Calculated properties

[r²SCAN + SOC] YbMgGa4 [P-6m2, No. 187] (remark: The undoped crystal's own electrons and holes change the coefficient by 10 μV/K or more up to 10²¹ per cm³ at 300 K, up to 10²¹ at 600 K and up to 10²¹ at 900 K, and the second set's often at heavier doping and lower temperature too. Those values, of which some even have their sign reversed, hang on the overlap, and on giving electrons and holes the same relaxation time. r2SCAN can close a real gap. HSE06 gives these bands no gap): undoped Seebeck coefficient (a, 300 K) = -36 μV/K, undoped Seebeck coefficient (a, 600 K) = -59 μV/K, undoped Seebeck coefficient (a, 900 K) = -68 μV/K, undoped Seebeck coefficient (c, 300 K) = -14 μV/K, undoped Seebeck coefficient (c, 600 K) = -23 μV/K, undoped Seebeck coefficient (c, 900 K) = -29 μV/K
[hybrid DFT (HSE06)] Mo6PtIr [Pm-3, No. 200] (remark: doubtful: it includes the strain energy of another functional's geometry): formation energy = -0.05 eV per atom